{"compound": "orthorhombic Co3PdPtNi3", "space_group": "#69", "method": "EAM (force field)", "cell volume V [Å³]": 759.6, "number of atoms in the cell": 64, "volume per atom [Å³]": 11.87}
{"compound": "rhombohedral ordered ZnS0.8Te0.2", "space_group": "#160", "method": "DFT (PBE)", "cell volume V (hexagonal axes) [Å³]": 661.0, "number of atoms in the cell": 30, "volume per atom [Å³]": 22.03}
{"compound": "tetragonal MnPtCu2", "space_group": "#139", "method": "DFT (PBEsol)", "cell volume V [Å³]": 102.4, "number of formula units Z": 2}
{"compound": "orthorhombic Cu2HgSnS4", "space_group": "#42", "method": "r2SCAN meta-GGA", "cell volume V [Å³]": 683.1, "number of formula units Z": 4}
{"compound": "Pd5TlSb3", "space_group": "Cmcm", "method": "r2SCAN meta-GGA", "cell volume V [Å³]": 766.1, "number of atoms in the cell": 36}
{"compound": "Mg2SiO4", "space_group": "Fddd", "method": "MACE-MPA-0 (machine-learned potential)", "cell volume V (Z = 8) [Å³]": 604.3}
{"compound": "CoPt3Si8", "space_group": "Pm-3m", "method": "PET-OMat-S (machine-learned potential)", "cell volume V (12 atoms) [Å³]": 184.6}
{"compound": "Sc4Ag4AlGa3", "space_group": "Imm2", "method": "r2SCAN+rVV10", "cell volume V [Å³]": 438.1, "number of formula units Z": 2}
{"compound": "monoclinic Ga5AlSbAs5", "space_group": "#6", "method": "GFN1-xTB (tight binding)", "cell volume V [Å³]": 293.1, "number of atoms in the cell": 12}
{"compound": "orthorhombic CaSn2O3", "space_group": "#62", "method": "SevenNet-0+D3(BJ) (machine-learned potential)", "cell volume V [Å³]": 442.4, "number of atoms in the cell": 24}
{"compound": "tetragonal TlNbO4", "space_group": "#109", "method": "r2SCAN+rVV10", "cell volume V (24 atoms) [Å³]": 310.1, "volume per atom [Å³]": 12.92}
{"compound": "hexagonal Y5Bi3", "space_group": "#193", "method": "DFT (PBEsol)", "cell volume V (16 atoms) [Å³]": 446.9, "volume per atom [Å³]": 27.93}
{"compound": "monoclinic MgCdSi2Sb2P2", "space_group": "#5", "method": "r2SCAN+rVV10", "cell volume V [Å³]": 400.1, "number of atoms in the cell": 16}
{"compound": "cubic LaFe4Sb12", "space_group": "#204", "method": "vdW-DF3-opt2", "cell volume V [Å³]": 762.6, "number of formula units Z": 2, "volume per atom [Å³]": 22.43}
{"compound": "triclinic Sr2AgCuF8", "space_group": "#2", "method": "r2SCAN meta-GGA", "cell volume V [Å³]": 181.2, "number of atoms in the cell": 12}
{"compound": "PtPd2NiSi2", "space_group": "P3m1", "method": "DFT (PBEsol)", "cell volume V [Å³]": 84.69, "number of atoms in the cell": 6}
{"compound": "tetragonal Zr3In", "space_group": "#139", "method": "r2SCAN meta-GGA", "cell volume V (8 atoms) [Å³]": 180.2}
{"compound": "Ac2NiPo6", "space_group": "Amm2", "method": "r2SCAN+rVV10", "cell volume V (Z = 2) [Å³]": 603.5, "volume per atom [Å³]": 33.53}
{"compound": "rhombohedral NaLiPt4Al8", "space_group": "#166", "method": "r2SCAN meta-GGA", "cell volume V (hexagonal axes) [Å³]": 1457, "number of formula units Z": 6}
{"compound": "trigonal SbSeCl", "space_group": "#156", "method": "r2SCAN+D3(BJ)", "cell volume V (Z = 1) [Å³]": 83.88, "volume per atom [Å³]": 27.96}
{"compound": "chalcopyrite BeSiAs2", "method": "DFT (PBEsol)", "cell volume V [Å³]": 301.2, "number of atoms in the cell": 16}
{"compound": "cubic ScHgGe", "space_group": "#216", "method": "PET-MAD-S 1.6 (machine-learned potential)", "cell volume V [Å³]": 268.7, "number of formula units Z": 4}
{"compound": "triclinic Ta5Nb3O12", "space_group": "#1", "method": "SevenNet-l3i5+D3(BJ) (machine-learned potential)", "cell volume V [Å³]": 275.1, "number of formula units Z": 1}
{"compound": "monoclinic ordered W0.5Mo0.5N", "space_group": "#8", "method": "DFT-LDA", "cell volume V [Å³]": 313.4, "number of atoms in the cell": 32}